Simulation summary

| Compound | Space group | Theory | Result |
|---|---|---|---|
| MgTlInZnF6 | F-43m, No. 216 | vdW-DF2 | volume of the unit cell (Z = 4) 597.0 Å³ |
| PbHgSe2 | C2/m, No. 12 | DFT (PBEsol) | unit cell volume 407.9 Å³; number of formula units Z 4 |
| CaMnGe | P4/nmm, No. 129 | DFT (PBE) | unit-cell volume 125.8 Å³; number of formula units Z 2 |
| Lu4Si3GeO14 | R-3m, No. 166 | DFT (PBEsol) | unit cell volume (hexagonal axes) 663.0 Å³; number of formula units Z 3 |
| Na3AsP2H18 | P-3m1, No. 164 | DFT (PBE) | volume of the unit cell (24 atoms) 217.6 Å³ |
| Mg3ZnSeTe3 | Pm | r2SCAN meta-GGA | unit cell volume 244.6 Å³; number of formula units Z 1 |
| Ba(N3)2 | P21/m | r2SCAN+D4 | volume of the unit cell 225.0 Å³; number of atoms in the cell 14 |
| Zn4S2SeTe | R3m, No. 160 | vdW-DF3-opt2 | unit cell volume (hexagonal axes) 540.4 Å³; number of atoms in the cell 24 |
| CaBi2ZrO6 | R3, No. 146 | r2SCAN+D3(BJ) | unit cell volume (hexagonal axes) 445.2 Å³; number of atoms in the cell 30 |
| CuAl3 | I4/mmm, No. 139 | SevenNet-l3i5 (machine-learned potential) | conventional cell volume (Z = 2) 120.8 Å³; volume per atom 15.09 Å³ |
| BaPd2Si | Pnma, No. 62 | r2SCAN meta-GGA | cell volume (16 atoms) 371.8 Å³ |
| wurtzite MgSe | P63mc, No. 186 | PET-MAD-S 1.6 (machine-learned potential) | volume of the conventional unit cell 105.5 Å³; number of formula units Z 2; volume per atom 26.39 Å³ |
| Cs3Ag(CN)2 | P-3m1, No. 164 | r2SCAN meta-GGA | volume of the unit cell 239.4 Å³; number of atoms in the cell 8; volume per atom 29.92 Å³ |
| Cu2InMnSe4 | I-42m, No. 121 | DFT (PBEsol) | unit cell volume (Z = 2) 359.6 Å³ |
| NiPdGe | P4/nmm, No. 129 | r2SCAN meta-GGA | unit cell volume 80.94 Å³; number of atoms in the cell 6; volume per atom 13.49 Å³ |
| SrSb2F10 | Cc, No. 9 | r2SCAN+rVV10 | conventional cell volume (52 atoms) 758.2 Å³ |